First-principles data

At the r²SCAN level, Mg$_2$NiGe$_2$ (C2/m) shows a plasma frequency of 4.72 eV, a rms Fermi velocity of 6.93 ×10⁵ m/s, a resistivity times mean free path of 16.3 ×10⁻¹⁶ Ω m², a lowest plasma frequency of 3.59 eV, a highest plasma frequency of 5.68 eV and a resistivity times mean free path along best axis of 11.9 ×10⁻¹⁶ Ω m².